At the r²SCAN level, ErPt$_{2}$Sn (P6$_{3}$/mmc) shows an Er 5d contribution to N(E$_{F}$) in states per eV per Er atom of 0.47, a Pt 5d contribution to N(E$_{F}$) in states per eV per Pt atom of 0.19, a Sn 5s contribution to N(E$_{F}$) in states per eV per Sn atom of 0.033 and a Sn 5p contribution to N(E$_{F}$) in states per eV per Sn atom of 0.51.

At the r²SCAN+U level, NaNi(CO$_{3}$)$_{2}$ (R$\bar{3}$) shows a Ni 3d contribution to N(E$_{F}$) in states per eV per Ni atom of 0.20, a C 2p contribution to N(E$_{F}$) in states per eV per C atom of 0.002 and an O 2p contribution to N(E$_{F}$) in states per eV per O atom of 0.24.